formula & space group & system & method & work function [eV] \\
\hline
(1 0 0)-oriented Ru3 W1 surface & Pmmn, No. 59 & Ru3 W1 termination above Ru3 W1 & r2SCAN & 4.65 \\
(1 3 1)-oriented Lu1 Ni1 Si2 surface & Cmcm, No. 63 & nonmagnetic calculation & r2SCAN & 4.20 \\
(0 0 1)-oriented Ba2 Ge4 Ir1 Rh3 surface & P$\bar{4}$m2, No. 115 & a half layer of Ba termination above Ge and RhIr & r2SCAN & 1.42 \\
(1 1 0)-oriented Au1 Pt3 surface & Pmmm, No. 47 & 11.4 Å thin film & HSE06 & 5.73 \\